Crystal & Symmetry & System & Theory & Result \\
\hline
MoCuAl & P4/nmm & - & GGA-PBEsol & (ρλ)_ab 13.37 10⁻¹⁶ Ω m²; ρλ product along [001] 47.28 10⁻¹⁶ Ω m²; VRH Poisson's ratio 0.286; longitudinal acoustic velocity (polycrystalline average) 6.158 km s⁻¹; vt (polycrystal) 3.369 km s⁻¹; Debye temperature ΘD from the average sound velocity 465.8 K \\
Si2CGe & P-4m2 & under an applied pressure of 10 GPa & r²SCAN & (ρλ)_ab 30.99 10⁻¹⁶ Ω m²; ρλ product along [001] 58.02 10⁻¹⁶ Ω m² \\
Sn2AgMg & P4/mmm & - & r²SCAN & (ρλ)_ab 8.958 10⁻¹⁶ Ω m²; ρλ product along [001] 10.86 10⁻¹⁶ Ω m² \\
Ir2InGa & P4/mmm & - & r²SCAN & (ρλ)_ab 14.62 10⁻¹⁶ Ω m²; ρλ product along [001] 8.531 10⁻¹⁶ Ω m² \\
VAu & P4/mmm & - & r²SCAN & (ρλ)_ab 5.353 10⁻¹⁶ Ω m²; ρλ product along [001] 10.09 10⁻¹⁶ Ω m² \\
SrLa2Cu & P4mm & on the lattice of SrLa2Ag & GGA-PBEsol & (ρλ)_ab 15.99 10⁻¹⁶ Ω m²; ρλ product along [001] 27.64 10⁻¹⁶ Ω m² \\
scandium monoselenide (ScSe) & P-6m2 & - & r²SCAN & (ρλ)_ab 9.537 10⁻¹⁶ Ω m²; ρλ product along [001] 13.32 10⁻¹⁶ Ω m²; ΔE (vs. P63/mmc phase) 123.8 meV per atom \\
RuNb2 & I4/mmm & - & r²SCAN & (ρλ)_ab 8.643 10⁻¹⁶ Ω m² \\
GaZnTaSi & I-4m2 & - & r²SCAN & (ρλ)_ab 13.56 10⁻¹⁶ Ω m²; ρλ product along [001] 20.64 10⁻¹⁶ Ω m² \\